{"compound": "VMoRu2", "space_group": "P4/mmm", "method": "DFT-r2SCAN", "V-site Vzz [×10²¹ V/m²]": 1.64, "electric field gradient asymmetry η at the vanadium nucleus": 0.00, "absolute value of the nuclear quadrupole coupling constant of vanadium [MHz]": 2.07, "highest pure quadrupole resonance frequency of vanadium [MHz]": 0.443, "Mo-site Vzz [×10²¹ V/m²]": 1.11, "electric field gradient asymmetry η at the molybdenum nucleus": 0.00}
{"compound": "CuPtLaGe2", "space_group": "No. 119", "method": "DFT-r2SCAN", "La-site Vzz [×10²¹ V/m²]": -1.29, "electric field gradient asymmetry η at the lanthanum nucleus": 0.00, "absolute value of the nuclear quadrupole coupling constant of lanthanum [MHz]": 6.43, "highest pure quadrupole resonance frequency of lanthanum [MHz]": 1.38, "Cu-site Vzz [×10²¹ V/m²]": 0.23, "electric field gradient asymmetry η at the copper nucleus": 0.00}
{"compound": "Rb2TlAgCl6", "space_group": "P21/c", "method": "r2SCAN+rVV10", "Rb-site Vzz [×10²¹ V/m²]": 1.82, "electric field gradient asymmetry η at the rubidium nucleus": 0.34, "absolute value of the nuclear quadrupole coupling constant of rubidium [MHz]": 5.87, "highest pure quadrupole resonance frequency of rubidium [MHz]": 2.99, "Tl-site Vzz [×10²¹ V/m²]": 1.53, "electric field gradient asymmetry η at the thallium nucleus": 0.63}
{"compound": "ZnFeMn6N2", "space_group": "No. 123", "method": "DFT-r2SCAN", "Fe-site Vzz [×10²¹ V/m²]": -0.93, "electric field gradient asymmetry η at the iron nucleus": 0.00, "Zn-site Vzz [×10²¹ V/m²]": 1.01, "electric field gradient asymmetry η at the zinc nucleus": 0.00, "absolute value of the nuclear quadrupole coupling constant of zinc [MHz]": 2.99, "highest pure quadrupole resonance frequency of zinc [MHz]": 0.898}
{"compound": "RhCuCa2O6", "space_group": "No. 14", "method": "DFT-r2SCAN", "Ca-site Vzz [×10²¹ V/m²]": -2.13, "electric field gradient asymmetry η at the calcium nucleus": 0.27, "absolute value of the nuclear quadrupole coupling constant of calcium [MHz]": 2.10, "highest pure quadrupole resonance frequency of calcium [MHz]": 0.446, "Cu-site Vzz [×10²¹ V/m²]": 0.83, "electric field gradient asymmetry η at the copper nucleus": 0.39}
{"compound": "Co2La2Si2C", "space_group": "No. 12", "method": "DFT-r2SCAN", "La-site Vzz [×10²¹ V/m²]": 7.79, "electric field gradient asymmetry η at the lanthanum nucleus": 0.46, "absolute value of the nuclear quadrupole coupling constant of lanthanum [MHz]": 38.8, "highest pure quadrupole resonance frequency of lanthanum [MHz]": 8.13, "Co-site Vzz [×10²¹ V/m²]": 3.47, "electric field gradient asymmetry η at the cobalt nucleus": 0.76}
{"compound": "Al2CaSe4", "space_group": "No. 66", "method": "r2SCAN+rVV10", "Ca-site Vzz [×10²¹ V/m²]": 1.06, "electric field gradient asymmetry η at the calcium nucleus": 0.74, "absolute value of the nuclear quadrupole coupling constant of calcium [MHz]": 1.04, "highest pure quadrupole resonance frequency of calcium [MHz]": 0.211, "Al-site Vzz [×10²¹ V/m²]": -0.95, "electric field gradient asymmetry η at the aluminum nucleus": 0.39}
{"compound": "Al2Ni5Zr", "space_group": "No. 139", "method": "DFT-r2SCAN", "Zr-site Vzz [×10²¹ V/m²]": -0.88, "electric field gradient asymmetry η at the zirconium nucleus": 0.00, "absolute value of the nuclear quadrupole coupling constant of zirconium [MHz]": 3.73, "highest pure quadrupole resonance frequency of zirconium [MHz]": 1.12, "Al-site Vzz [×10²¹ V/m²]": -0.10, "electric field gradient asymmetry η at the aluminum nucleus": 0.00}
{"compound": "CaTaGe3", "space_group": "P63/mmc", "method": "DFT-r2SCAN", "Ca-site Vzz [×10²¹ V/m²]": 0.45, "electric field gradient asymmetry η at the calcium nucleus": 0.00, "absolute value of the nuclear quadrupole coupling constant of calcium [MHz]": 0.440, "highest pure quadrupole resonance frequency of calcium [MHz]": 0.094, "Ta-site Vzz [×10²¹ V/m²]": -20.6, "electric field gradient asymmetry η at the tantalum nucleus": 0.00}
{"compound": "DyAgSn", "space_group": "P63mc", "method": "DFT-r2SCAN", "Ag-site Vzz [×10²¹ V/m²]": 1.42, "electric field gradient asymmetry η at the silver nucleus": 0.00, "Sn-site Vzz [×10²¹ V/m²]": 5.98, "electric field gradient asymmetry η at the tin nucleus": 0.00}
{"compound": "Ni2ErP2", "space_group": "No. 139", "method": "DFT-r2SCAN", "Ni-site Vzz [×10²¹ V/m²]": 1.17, "electric field gradient asymmetry η at the nickel nucleus": 0.00, "absolute value of the nuclear quadrupole coupling constant of nickel [MHz]": 4.59, "highest pure quadrupole resonance frequency of nickel [MHz]": 2.30, "P-site Vzz [×10²¹ V/m²]": 6.05, "electric field gradient asymmetry η at the phosphorus nucleus": 0.00}
{"compound": "Rb2Pb2Te2S", "space_group": "C2/m", "method": "r2SCAN+rVV10", "Te-site Vzz [×10²¹ V/m²]": 14.0, "electric field gradient asymmetry η at the tellurium nucleus": 0.30, "S-site Vzz [×10²¹ V/m²]": 8.55, "electric field gradient asymmetry η at the sulfur nucleus": 0.41, "absolute value of the nuclear quadrupole coupling constant of sulfur [MHz]": 14.3, "highest pure quadrupole resonance frequency of sulfur [MHz]": 7.37}
{"compound": "C13H14BrCuN3O6", "space_group": "No. 2", "method": "r2SCAN+rVV10", "Cu-site Vzz [×10²¹ V/m²]": -4.90, "electric field gradient asymmetry η at the copper nucleus": 0.22, "absolute value of the nuclear quadrupole coupling constant of copper [MHz]": 26.0, "highest pure quadrupole resonance frequency of copper [MHz]": 13.1, "Br-site Vzz [×10²¹ V/m²]": 74.4, "electric field gradient asymmetry η at the bromine nucleus": 0.10}
{"compound": "V2WAl", "space_group": "P4/mmm", "method": "DFT-r2SCAN", "V-site Vzz [×10²¹ V/m²]": -3.00, "electric field gradient asymmetry η at the vanadium nucleus": 0.00, "absolute value of the nuclear quadrupole coupling constant of vanadium [MHz]": 3.77, "highest pure quadrupole resonance frequency of vanadium [MHz]": 0.808, "W-site Vzz [×10²¹ V/m²]": 15.0, "electric field gradient asymmetry η at the tungsten nucleus": 0.00}
{"compound": "Zr3Te", "space_group": "No. 11", "method": "DFT-r2SCAN", "Te-site Vzz [×10²¹ V/m²]": -9.66, "electric field gradient asymmetry η at the tellurium nucleus": 0.63}
{"compound": "PuBa2RbI8", "space_group": "No. 10", "method": "r2SCAN+U", "Rb-site Vzz [×10²¹ V/m²]": 2.48, "electric field gradient asymmetry η at the rubidium nucleus": 0.84, "absolute value of the nuclear quadrupole coupling constant of rubidium [MHz]": 8.01, "highest pure quadrupole resonance frequency of rubidium [MHz]": 4.45, "Ba-site Vzz [×10²¹ V/m²]": 3.02, "electric field gradient asymmetry η at the barium nucleus": 0.93}